Calculated properties

Lu₂SiCl₂ in C2/m, monoclinic was studied in r²SCAN+D3(BJ), where its volume of the conventional unit cell (10 atoms) equals 243.7 Å³. Within HSE06, CaNb2O6 in Pbcn is found to have a cell volume of 454.0 Å³ and a number of formula units Z of 4. hcp holmium in P6₃/mmc, hexagonal was studied in r2SCAN, where its unit cell volume equals 63.58 Å³ and its number of atoms in the cell equals 2. Within r2SCAN, SnSiO₄ in F-43m, cubic is found to have a unit-cell volume of 534.3 Å³, a number of formula units Z of 4 and a volume per atom of 22.26 Å³.